DFT results

With r2SCAN+rVV10, we obtain for C12H8AgN3O3S [P-1] an elastic constant (C11) of 16.9 GPa, an elastic constant (C12) of 14.2 GPa, an elastic constant (C13) of 15.5 GPa, an elastic constant (C22) of 20.3 GPa, an elastic constant (C23) of 16.0 GPa and an elastic constant (C33) of 42.5 GPa. With DFT-HSE06, we obtain for NaPdZr2F11 [C2/m] an electronic permittivity of 2.24, a refractive index of 1.50, a birefringence of 0.017, a reflectance below the gap of 0.040 and an electronic polarisability of 15.7 Å³ per formula unit. With r2SCAN+SOC, we obtain for ZrYGe [P4/nmm] (remark: doubtful: it includes the strain energy of another functional's geometry) a formation energy of -0.83 eV per atom. Calculations on ZnRhNb2 [Pmmm] with DFT-r2SCAN yield a field gradient Vzz (Zn) of 3.70 ×10²¹ V/m², a field gradient's asymmetry (Zn) of 0.59, a quadrupole coupling size (Zn) of 10.9 MHz and a highest NQR line (Zn) of 3.09 MHz. With DFT-r2SCAN, we obtain for C14 VBe2 [P63/mmc] a reflectance (450 nm) of 56 %, a reflectance (550 nm) of 58 %, a reflectance (633 nm) of 59 % and a reflectance (650 nm) of 60 %. With DFT-r2SCAN, we obtain for Cu2BaP4 [Fddd] a states at the Fermi level per eV per atom of its element (Ba 5d) of 0.079, a states at the Fermi level per eV per atom of its element (Cu 3d) of 0.042 and a states at the Fermi level per eV per atom of its element (P 3p) of 0.10. With DFT-r2SCAN, we obtain for Ru3La3Sr8O21 [P1] an energy above hull of 33 meV/atom, a cohesive energy of 5.59 eV/atom and a density of 5.59 g/cm³. With r2SCAN with HSE06 band edges, we obtain for In vacancy in AgAuIn2O4 [P-6m2] (in equilibrium with the phases into which the crystal would decompose) (remark: further charges may be stable) a formation energy with Fermi level in mid gap of 1.60 eV. With DFT-PBEsol, we obtain for RuPdSi [F-43m] a lowest optical phonon at the zone centre (negative if imaginary) of 223.0 cm⁻¹, an electron-phonon coupling constant λ of 0.327 and an electrons' mean free path at 300 K of 9.102 nm. With r2SCAN with HSE06 band edges, we obtain for the point defect Ti(Li) in lithium hexatitanate [C2/m] a unpaired electrons (charge +3) of 0.00 and a unpaired electrons (charge +2) of 1. Calculations on Mn2Cu3O8 [P-1] with r2SCAN+U yield a field gradient Vzz (Mn) of 2.33 ×10²¹ V/m², a field gradient's asymmetry (Mn) of 0.46, a quadrupole coupling size (Mn) of 18.6 MHz and a highest NQR line (Mn) of 5.37 MHz. With r2SCAN+rVV10, we obtain for BaIO3F [P21/c] a mean Bader charge (Ba) of 1.70 e, a mean Bader charge (I) of 2.68 e, a mean Bader charge (O) of -1.18 e and a mean Bader charge (F) of -0.84 e. Calculations on Cs2ZnTiS4 [Fddd] with r2SCAN+rVV10 yield a field gradient Vzz (Cs) of 3.75 ×10²¹ V/m², a field gradient's asymmetry (Cs) of 0.38, a quadrupole coupling size (Cs) of 0.311 MHz, a highest NQR line (Cs) of 0.066 MHz, a field gradient Vzz (Zn) of -2.65 ×10²¹ V/m² and a field gradient's asymmetry (Zn) of 0.03. With DFT-r2SCAN, we obtain for RhSi2O13P3 [P321] (remark: signs depend on the cell's orientation) a piezoelectric strain coefficient (d11) of 0.3 pC/N and a piezoelectric strain coefficient (d14) of 0.5 pC/N. With DFT-r2SCAN, we obtain for Ga4AuPd3Y2 [P-4m2] a width of hyperbolic range of 0.00 eV and a mean interband ε2 from 800 to 2500 nm of 37. Calculations on Li substituting for Cd (site 2 of 4) in Cd4GeSe6 [Cc] (1 in 16) with DFT-r2SCAN yield a substitution energy of 0.16 eV.